Crystal, Symmetry, Functional, Result
Tl4CaU3O12, Im-3m, r2SCAN, average Bader volume per Tl atom 25.6 Å^3; average Bader volume per Ca atom 12.1 Å^3; average Bader volume per U atom 14.0 Å^3; average Bader volume per O atom 14.1 Å^3
tetragonal YAuBi2, "I4/mmm, tetragonal", r2SCAN+rVV10, average Bader volume per Y atom 16.9 Å^3; average Bader volume per Au atom 23.9 Å^3; average Bader volume per Bi atom 31.3 Å^3
orthorhombic CaBiMgO4, "Imma, orthorhombic", r2SCAN, average Bader volume per Ca atom 13.9 Å^3; average Bader volume per Bi atom 15.6 Å^3; average Bader volume per Mg atom 5.0 Å^3; average Bader volume per O atom 16.6 Å^3
tetragonal PtZnGa, "P4/nmm, tetragonal", r2SCAN, average Bader volume per Pt atom 23.9 Å^3; average Bader volume per Zn atom 14.1 Å^3; average Bader volume per Ga atom 13.8 Å^3
rhombohedral BaYSe2, "R3m, rhombohedral", r2SCAN+rVV10, average Bader volume per Ba atom 29.2 Å^3; average Bader volume per Y atom 16.1 Å^3; average Bader volume per Se atom 35.0 Å^3
trigonal KNaZrF6, "P-31c, trigonal", r2SCAN, average Bader volume per K atom 21.0 Å^3; average Bader volume per Na atom 8.2 Å^3; average Bader volume per Zr atom 9.9 Å^3; average Bader volume per F atom 18.6 Å^3
YZrRhIr, P4mm, r2SCAN, average Bader volume per Y atom 14.5 Å^3; average Bader volume per Zr atom 12.7 Å^3; average Bader volume per Rh atom 23.6 Å^3; average Bader volume per Ir atom 25.1 Å^3
monoclinic NaV(SO4)2, "C2/m, monoclinic", r2SCAN+U, average Bader volume per Na atom 9.1 Å^3; average Bader volume per V atom 7.9 Å^3; average Bader volume per S atom 3.5 Å^3; average Bader volume per O atom 15.3 Å^3
PbAlTeO6, P-31c, r2SCAN, average Bader volume per Pb atom 17.7 Å^3; average Bader volume per Al atom 3.2 Å^3; average Bader volume per Te atom 8.5 Å^3; average Bader volume per O atom 13.6 Å^3
Na2SrPuBr8, P2/m, r2SCAN+U, average Bader volume per Na atom 10.2 Å^3; average Bader volume per Sr atom 20.2 Å^3; average Bader volume per Pu atom 19.4 Å^3; average Bader volume per Br atom 43.8 Å^3
monoclinic Mg2HfPd8, "C2/m, monoclinic", r2SCAN, average Bader volume per Mg atom 5.6 Å^3; average Bader volume per Hf atom 12.3 Å^3; average Bader volume per Pd atom 18.5 Å^3
tetragonal Sr2ZnGe2OS6, "P-421m, tetragonal", r2SCAN, average Bader volume per Sr atom 18.9 Å^3; average Bader volume per Zn atom 12.8 Å^3; average Bader volume per Ge atom 12.2 Å^3; average Bader volume per O atom 15.8 Å^3; average Bader volume per S atom 30.8 Å^3